First-principles data

With LDA, we obtain for AlSnSe3 [P-31m, No. 162] (at the lattice parameters of InSnSe3) a wavenumber of the lowest-lying optical phonon at the Brillouin zone centre (negative if imaginary) of 44.26 1/cm.

With PBEsol, we obtain for ordered K0.5Rb0.5HF2 [I422, No. 97] a wavenumber of the lowest-lying optical phonon at the Brillouin zone centre (negative if imaginary) of 82.16 1/cm, a ⟨ε∞⟩ of 1.967, a n∞ (orientational average) of 1.403 and a birefringence n∥ − n⊥ relative to the optic axis of -0.019.

Calculations on SrCu2SiS3Se [P1] (-0.8% biaxial strain in the (001) plane) with r²SCAN yield a wavenumber of the lowest-lying optical phonon at the Brillouin zone centre (negative if imaginary) of 43.07 1/cm, a ⟨ε∞⟩ of 6.009 and a n∞ (orientational average) of 2.451.

With PET-MAD-S 1.6 (machine-learned potential), we obtain for ordered MgS0.5Te0.5 [R3m, No. 160] a wavenumber of the lowest-lying optical phonon at the Brillouin zone centre (negative if imaginary) of 33.39 1/cm.

Calculations on LaCu4Pd [F-43m, No. 216] with PET-MAD-S 1.6 (machine-learned potential) yield a wavenumber of the lowest-lying optical phonon at the Brillouin zone centre (negative if imaginary) of 81.94 1/cm.

Calculations on Au2CuSbSe4 [I-42m, No. 121] (at p = 1 GPa) with PBEsol yield a wavenumber of the lowest-lying optical phonon at the Brillouin zone centre (negative if imaginary) of 22.24 1/cm.

With HISS, we obtain for HgZn2SeTe2 [Imm2, No. 44] (+0.5% uniaxial deformation along [010]) a wavenumber of the lowest-lying optical phonon at the Brillouin zone centre (negative if imaginary) of 33.39 1/cm.

With HSE06, we obtain for PbZn3SSe3 [Cm, No. 8] a wavenumber of the lowest-lying optical phonon at the Brillouin zone centre (negative if imaginary) of 32.73 1/cm.

Calculations on CdZn3Pb2O8 [R-3m] with r²SCAN yield a wavenumber of the lowest-lying optical phonon at the Brillouin zone centre (negative if imaginary) of 85.03 1/cm.

With N12, we obtain for NiAlGe [F-43m, No. 216] (at p = 16 GPa) a wavenumber of the lowest-lying optical phonon at the Brillouin zone centre (negative if imaginary) of 263.5 1/cm.

Calculations on Ni5AuSn6 [R-3] (-2.25% biaxial strain in the (0001) plane) with SevenNet-l3i5 (machine-learned potential) yield a wavenumber of the lowest-lying optical phonon at the Brillouin zone centre (negative if imaginary) of 48.70 1/cm.

With r2SCAN+rVV10, we obtain for PbBi2S4 [R-3m, No. 166] a wavenumber of the lowest-lying optical phonon at the Brillouin zone centre (negative if imaginary) of 31.12 1/cm.

With SevenNet-l3i5 (machine-learned potential), we obtain for NbRuIrMo [Pmmm, No. 47] a wavenumber of the lowest-lying optical phonon at the Brillouin zone centre (negative if imaginary) of -75.59 1/cm.

Calculations on InGaAl2N3As [Cm] with r²SCAN yield a wavenumber of the lowest-lying optical phonon at the Brillouin zone centre (negative if imaginary) of 126.3 1/cm.

Calculations on MoPd4 [R-3m, No. 166] (ε_biax = +1.5% in the (0001) plane, all other strains zero) with MEAM (force field) yield a wavenumber of the lowest-lying optical phonon at the Brillouin zone centre (negative if imaginary) of 56.02 1/cm.

Calculations on CaRuPtSi2 [I-4m2, No. 119] with MACE-MPA-0 (machine-learned potential) yield a wavenumber of the lowest-lying optical phonon at the Brillouin zone centre (negative if imaginary) of 132.3 1/cm.

With PET-OMAD-S (machine-learned potential), we obtain for ordered ScAl0.25Ga0.75 [Cm, No. 8] (at p = 5 GPa) a wavenumber of the lowest-lying optical phonon at the Brillouin zone centre (negative if imaginary) of 22.37 1/cm.

With PBEsol, we obtain for ordered AgGaS0.5Te1.5 [C2, No. 5] (at p = 1.5 GPa) a wavenumber of the lowest-lying optical phonon at the Brillouin zone centre (negative if imaginary) of 21.44 1/cm.

Calculations on NbWMo4 [Cmmm, No. 65] with PBEsol yield a wavenumber of the lowest-lying optical phonon at the Brillouin zone centre (negative if imaginary) of 159.5 1/cm.

Calculations on Ag2GeTe2S [Cmc21, No. 36] (at p = 2 GPa) with PET-OMat-S+D3(BJ) (machine-learned potential) yield a wavenumber of the lowest-lying optical phonon at the Brillouin zone centre (negative if imaginary) of 18.64 1/cm.

With PET-MAD-S 1.6 (machine-learned potential), we obtain for LaPdSi [P-6m2, No. 187] (uniaxial ε_[1-100] = +2.4%, ε⊥ = 0) a wavenumber of the lowest-lying optical phonon at the Brillouin zone centre (negative if imaginary) of 94.67 1/cm.

Calculations on L10 VPt with PBEsol yield a wavenumber of the lowest-lying optical phonon at the Brillouin zone centre (negative if imaginary) of 175.1 1/cm.

With PBEsol, we obtain for CdMgSe2 [P4/mmm] a wavenumber of the lowest-lying optical phonon at the Brillouin zone centre (negative if imaginary) of 48.99 1/cm.

Calculations on Nb5Ru [P4/mmm, No. 123] (+1.6% uniaxial deformation along [100]) with HSE06 yield a wavenumber of the lowest-lying optical phonon at the Brillouin zone centre (negative if imaginary) of 81.20 1/cm.